| Formula | Symmetry | Functional | Result |
|---|---|---|---|
| RuAsO4 | I41md | MS-B86bl | conventional cell volume (Z = 4) 250.9 Å³ |
| trigonal Sn3N4 | P31c | r²SCAN | volume of the conventional unit cell 473.1 Å³; number of atoms in the cell 28; volume per atom 16.90 Å³ |
| tetragonal Ag7CuCd16Al8S32 | I-42m | r²SCANh | unit cell volume 2947 Å³; number of atoms in the cell 128 |
| tetragonal Mn2GaGe | I4mm | MACE-MPA-0 (machine-learned potential) | unit cell volume 109.5 Å³; number of formula units Z 2 |
| rhombohedral TaZrSi2 | R-3m | PW91 | conventional cell volume (hexagonal axes) 219.7 Å³; number of formula units Z 3 |
| Ba2HfZrN4 | I-4 | SCAN | conventional cell volume 308.0 Å³; number of formula units Z 2 |
| NbO-type MoN | - | r²SCAN | unit-cell volume 68.64 Å³; number of atoms in the cell 6 |
| trigonal Ba3SeTe2 | P-3m1 | MS2 | cell volume V 247.2 Å³; number of formula units Z 1; volume per atom 41.20 Å³ |
| rhombohedral Ba6RhS | R-3 | r²SCAN | conventional cell volume (hexagonal axes, 24 atoms) 1190 Å³; volume per atom 49.57 Å³ |
| hexagonal Hf4ZnN2 | P6_3/mmc | r²SCAN | cell volume V 216.9 Å³; number of formula units Z 2 |
| Fe2Co3Pt3 | Pmmm | EAM (force field) | unit cell volume 98.92 Å³; number of formula units Z 1 |
| hexagonal ScMgZn2 | P6_3/mmc | r²SCAN | unit cell volume (8 atoms) 144.4 Å³ |
| tetragonal LaCo2B2 | I4/mmm | GGA-PBEsol | unit cell volume (Z = 2) 128.2 Å³ |
| FeSbO4 | Cmmm | r²SCAN+U | unit cell volume 133.4 Å³; number of atoms in the cell 12 |
| triclinic Ba3Cu2Ge7S18 | P1 | HSEsol | unit cell volume (Z = 1) 676.2 Å³; volume per atom 22.54 Å³ |
| trigonal LiGaPaBr6 | P-31c | r²SCAN+rVV10 | cell volume (18 atoms) 572.6 Å³; volume per atom 31.81 Å³ |
| monoclinic Ag2Ge2O7 | C2/c | r²SCAN | volume of the conventional unit cell 619.1 Å³; number of formula units Z 4 |
| stannite Cu2ZnSiS4 | I-42m | GGA-PBEsol | cell volume V (Z = 2) 280.6 Å³ |
| tetragonal ZrSnSb | P4/nmm | r²SCAN | cell volume 144.3 Å³; number of atoms in the cell 6 |
| rhombohedral CsBiSe2 | R3m | HSE06 | unit-cell volume (hexagonal axes) 410.1 Å³; number of atoms in the cell 12 |
| tetragonal Ag2HgGeTe4 | I-42m | r²SCAN+SOC | unit cell volume 515.8 Å³; number of atoms in the cell 16 |
| tetragonal BaYGe | I4/mmm | r²SCAN | unit-cell volume 398.6 Å³; number of atoms in the cell 12 |
| rhombohedral NbSiC2 | R3m | GGA-PBEsol | unit cell volume (hexagonal axes, 12 atoms) 145.7 Å³ |
| orthorhombic HfZrO | Cmmm | MACE-MPA-0 (machine-learned potential) | unit cell volume 190.6 Å³; number of atoms in the cell 12; volume per atom 15.89 Å³ |